DFT results

orthorhombic Ta2Sr2O7 [Cmc2_1], neutral Sr vacancy defect, site 4a at 0 0.05 0, Sr-rich by DFT-r2SCAN => E_f (unrelaxed) 10.68 eV